First-principles data

Formula & Symmetry & Case & Method & Median phonon MFP for thermal transport [nm] & Median phonon group velocity (heat-carrying modes) [km s⁻¹] & Median phonon lifetime (heat-carrying modes) [ps] \\
\hline
RbAu(IO3)4 & C2 & at 600 kelvin & r2SCAN meta-GGA & 5.6 & 1.6 & 3.3 \\
Li4NCl & R-3m & at 300 kelvin & r2SCAN meta-GGA & 7.3 & 3.8 & 2.1 \\
MoTeO6 & R-3 & at 600 kelvin & r2SCAN meta-GGA & 14 & 5.0 & 2.7 \\
NiP2O6 & C2/c & at 300 K & r2SCAN+U & 22 & 3.6 & 6.3 \\
La3FeGaS7 & P6_3 & at 300 kelvin & r2SCAN meta-GGA & 19 & 2.2 & 6.2 \\
Mg2MnNbO6 & P1 & at 600 K & r2SCAN+U & 17 & 4.2 & 3.2 \\
HfZrTiPd4As4 & Pm & at 300 K & r2SCAN meta-GGA & 51 & 2.3 & 18 \\
Cu3NbSe2S2 & Cmm2 & at 300 kelvin & r2SCAN meta-GGA & 78 & 2.1 & 33 \\
AlSbO4 & Cmmm & at 300 kelvin & r2SCAN meta-GGA & 73 & 4.6 & 15 \\
Er3CuGeS7 & P6_3 & at 600 kelvin & r2SCAN meta-GGA & 17 & 2.2 & 6.3 \\
CaGe(BO3)2 & R-3 & at 300 kelvin & r2SCAN meta-GGA & 47 & 4.2 & 9.5 \\
Na2Zn2O3 & P4_32_12 & at 300 kelvin & r2SCAN meta-GGA & 35 & 2.6 & 10 \\
4H-SiC & - & at 300 kelvin & r2SCAN meta-GGA & 710 & 7.2 & 78 \\
CoSb2O4 & P4_2/m & at 300 kelvin & r2SCAN+U & 16 & 1.9 & 8.3 \\
YCuSeS & P3m1 & at 300 kelvin & r2SCAN meta-GGA & 66 & 2.4 & 25 \\
Cu2ZnSnTe2Se2 & Fmm2 & at 300 K & r2SCAN+rVV10 & 120 & 2.0 & 56 \\